Computed values

monoclinic CuUCl6 [C2/m]
functional: r2SCAN+rVV10 shifted to the HSE06 gap
refractive index at 589 nm (at 55° from c): 2.25
refractive index at 589 nm (along b): 2.03
refractive index at 589 nm (at 35° from a): 4.26

monoclinic Ba2GeSe2S2 [P21/m]
functional: r2SCAN+rVV10 shifted to the HSE06 gap
refractive index at 589 nm (along b): 2.35
refractive index at 589 nm (nearly perpendicular to the bc plane): 2.37
refractive index at 589 nm (at 5° from c): 2.48